| Crystal | Space group | System | Functional | Remark | Result |
|---|---|---|---|---|---|
| ScPSe2S2 | P-1 | - | r2SCAN+rVV10 shifted to the HSE06 gap | - | calculated onset–gap separation (E_onset − E_gap) 0.17 eV; direct-transition absorption onset at α = 10 × 10⁴ cm⁻¹ 3.09 eV; direct contribution to the absorption coefficient at 589 nm 0.00 per μm; ideal solar cell efficiency η (thickness L = 0.5 μm, direct absorption) 15.1 % |
| Ti3Ba4O10 | I4/mmm | - | r2SCAN | has imaginary modes | high-frequency relative permittivity 5.36; real part of the refractive index 2.32; linear birefringence 0.049; reflectance in the transparent region below the gap 0.158; electronic polarizability 33.2 Å³ per formula unit; highest polar LO phonon frequency 652 cm⁻¹ |
| strontium manganese pyrophosphate | P2_1/c | at a temperature of 600 K | r2SCAN+U | - | ω at 50% κph accumulation 52 cm⁻¹; ω at 90% κph accumulation 150 cm⁻¹ |
| ZrBa6O8(110) | Fm-3m | a half-occupied layer of Ba termination above 2 O, from the bulk band edges | r2SCAN | - | surface electron affinity -0.04 eV |
| CuYPO | P4/nmm | - | r2SCAN | - | reflectance dip wavelength 710 nm; dip reflectance 11 % |
| ZnV | P4/mmm | - | r2SCAN+SOC | - | mL(V) with spins along the c direction -0.022 μB; m_orb(V) for M ∥ a -0.025 μB |
| Zn3Ir2Sr2 | C2/m | - | r2SCAN | - | Vzz(Sr) -10.3 ×10²¹ V/m²; EFG asymmetry (Sr) 0.71; Sr quadrupolar coupling magnitude 75.7 MHz; frequency of the uppermost Sr NQR line 12.1 MHz |
| AlPTe2Se2 | P1 | - | MS-PBEl | doubtful | directionally averaged hole effective mass (harmonic mean) 0.925 mₑ |
| Ta3Ni2 | I4/mmm | (001) surface, no spin | r2SCAN | - | surface formation energy 2.52 J/m^2 |
| SrBa2S3 | P-3m1 | - | r2SCAN+rVV10 | - | average second-order on-site IFC of Ba atoms 78 N/m; average second-order on-site IFC of Sr atoms 74 N/m; average second-order on-site IFC of S atoms 68 N/m |
| Ga5Zr2Te2 | I4/mmm | - | r2SCAN+rVV10 | - | formation energy per atom -0.57 eV per atom |
| C3H8CaNO7P | P2_1 | - | r2SCAN and r2SCAN+rVV10 | - | static dielectric constant 5.5 |